First-principles data

Within MACE-MPA-0 (machine-learned potential), Ti₃GeN₄O₂ (P1, no. 1) is found to have a cell volume (10 atoms) of 162.5 Å³ and a volume per atom of 16.25 Å³.
Within CHGNet 0.3.0+D3(BJ) (machine-learned potential), GeO₂ (P2₁/c, no. 14) is found to have a cell volume (Z = 24) of 1220 Å³ and a volume per atom of 16.95 Å³.
InSbTeSe (Ima2, no. 46) was studied in SevenNet-l3i5 (machine-learned potential), where its cell volume equals 479.2 Å³ and its number of atoms in the cell equals 16.
Within HSEsol, AlAsTe3 (R3m) is found to have a cell volume (hexagonal axes, Z = 3) of 404.8 Å³ and a volume per atom of 26.99 Å³.
Ca₅Pd₂Au (I4/mcm, no. 140) was studied in r²SCAN, where its cell volume equals 851.8 Å³ and its number of formula units Z equals 4.
Within rVV10, VSn₃S₅Se₃ (Pm, no. 6) is found to have a cell volume of 287.3 Å³ and a number of formula units Z of 1.
K2B4O7 (P-1) was studied in PET-OMATPES (a learned potential that was trained on r²SCAN), at its own relaxed structure and not DFT's, where its cell volume equals 619.3 Å³ and its number of formula units Z equals 4.
Within r²SCAN+rVV10, Sn3Se7 (P1) is found to have a cell volume (60 atoms) of 1592 Å³.